Simulation summary

PBEsol+DMFT run on TaNbC2 (space group I41/amd), (001) surface, 4.4 Å film finished: electronic heat capacity coefficient γ = 3.664 mJ/(mol K²)
DFT (r2SCAN) run on Ni₂₀Mg₃P₆ (space group Fm-3m) finished: energy above hull = 0.0 meV/atom, cohesive energy = 4.56 eV/atom, states at Fermi level = 0.17 per eV per atom, unenhanced Sommerfeld coefficient = 11.9 mJ/(mol K²), density = 7.15 g/cm³